Computed values

PET-OMat-S (machine-learned potential) run on ThCo2 [#191] finished: volume of the unit cell = 53.58 Å³, number of atoms in the cell = 3, volume per atom = 17.86 Å³
r2SCAN run on Ag2ZnIn [#139] finished: unit cell volume (8 atoms) = 142.4 Å³, volume per atom = 17.80 Å³
MACE-MPA-0+D3(BJ) (machine-learned potential) run on HfSnO4 [#88] finished: unit-cell volume = 274.5 Å³, number of formula units Z = 4
EAM (force field) run on TaAgAl [Imma] finished: unit-cell volume (12 atoms) = 208.5 Å³, volume per atom = 17.38 Å³
r2SCAN run on AgAuPdSn [#216] finished: unit cell volume = 283.9 Å³, number of atoms in the cell = 16
r2SCANh run on ilmenite-type ZnSnO3 [R-3] finished: unit cell volume (hexagonal axes) = 339.0 Å³, number of atoms in the cell = 30
HSEsol run on GaAl31Sb16P16 [#5] finished: cell volume V = 3078 Å³, number of formula units Z = 2
r2SCAN+rVV10 run on Y5Sb4P [I4/mmm] finished: cell volume (20 atoms) = 564.4 Å³
HSE06 run on KNa4Br5 [Immm] finished: volume of the unit cell = 580.2 Å³, number of atoms in the cell = 20, volume per atom = 29.01 Å³
PET-OMat-S (machine-learned potential) run on beta-brass (CuZn) [Pm-3m] finished: unit cell volume (2 atoms) = 25.92 Å³, volume per atom = 12.96 Å³
HSE06 run on Mo2InSn3 [Fmm2] finished: unit cell volume (Z = 4) = 495.6 Å³
r2SCAN run on MgCd2Zn4Te7 [#160] finished: unit-cell volume (hexagonal axes, Z = 3) = 1308 Å³, volume per atom = 31.14 Å³
r2SCAN run on La5Si3N [I4/mcm] finished: unit-cell volume = 954.0 Å³, number of atoms in the cell = 36, volume per atom = 26.50 Å³
PET-OMat-S (machine-learned potential) run on CsSnF3 [Pm-3m] finished: unit cell volume = 110.8 Å³, number of atoms in the cell = 5
WC run on KBiN2 [Fd-3m] finished: unit cell volume (Z = 8) = 878.7 Å³
PBEsol run on Pb4ZnS5 [I4] finished: conventional cell volume = 479.7 Å³, number of atoms in the cell = 20, volume per atom = 23.99 Å³
r2SCAN run on HfNi3H4 [#121] finished: volume of the conventional unit cell (16 atoms) = 122.2 Å³
SevenNet-0 (machine-learned potential) run on K2NbRuO6 [Fm-3m] finished: unit-cell volume = 510.7 Å³, number of formula units Z = 4, volume per atom = 12.77 Å³
r2SCAN run on Sr2RhIr2 [Immm] finished: cell volume = 226.4 Å³, number of formula units Z = 2
LDA run on Sr3Ga2O5Cl2 [#139] finished: unit cell volume = 349.7 Å³, number of atoms in the cell = 24
PBEsol run on SrBiNO2 [#140] finished: unit cell volume = 295.4 Å³, number of formula units Z = 4
PET-OMat-S (machine-learned potential) run on YTiN2 [#166] finished: unit cell volume (hexagonal axes, Z = 3) = 141.8 Å³
r2SCAN+U+rVV10 run on NiBrF2 [#166] finished: unit cell volume (hexagonal axes) = 207.5 Å³, number of formula units Z = 3
LDA run on TaMo3N4 [#164] finished: cell volume (Z = 1) = 79.05 Å³, volume per atom = 9.881 Å³
r2SCAN run on UBe16C9 [#166] finished: unit cell volume (hexagonal axes, 156 atoms) = 1145 Å³
r2SCAN+rVV10 run on PbSe [#139] finished: conventional cell volume (8 atoms) = 248.0 Å³
r2SCAN run on Mg2ZnO3 [#156] finished: unit-cell volume = 141.6 Å³, number of atoms in the cell = 12
PBEsol run on Pt2GeSi [#11] finished: unit-cell volume = 124.5 Å³, number of formula units Z = 2
PBEsol run on Cu2AuIn2 [P3m1] finished: unit cell volume = 87.49 Å³, number of formula units Z = 1, volume per atom = 17.50 Å³
MACE-MPA-0 (machine-learned potential) run on HgMgS2 [#156] finished: conventional cell volume (4 atoms) = 100.6 Å³
LDA run on NiZn3 [#123] finished: unit cell volume = 49.15 Å³, number of atoms in the cell = 4
r2SCAN run on ScGaTe3 [#193] finished: unit cell volume = 742.0 Å³, number of atoms in the cell = 20